Computed values

Cd1 Ge4 Ni3 O8 (Pm) / PBEsol (remark: not the ground state) / net moment per formula unit 6.00 μB
Hf1 In1 Te5 Y1 (Pnma) / r²SCAN+rVV10 / magnetic moment 0.00 μB per formula unit
Fe2CoMn3Ni2 (R3m) / PBEsol (remark: doubtful; another spin order may be lower) / total magnetic moment 2.81 μB per formula unit
B4 Hf1 Ta1 (P6/mmm) / PBE / magnetic moment 0.00 μB/formula unit
Fe2 Ge3 Mn1 (Cmmm) / r²SCAN+rVV10 (remark: other calculations of this phase find no net moment) / total magnetic moment 6.29 μB/formula unit
Li2HPO4·2H2O (P1) / r²SCAN+rVV10 / total spin moment per formula unit 0.00 μB
KGdSeTe (R3m) / PBE (remark: other calculations of this phase find no net moment) / net moment per formula unit 7.0 μB
Cu3Au-type Mn3Ge / r²SCAN+rVV10 (remark: other calculations of this phase find no net moment) / magnetic moment 9.29 μB/formula unit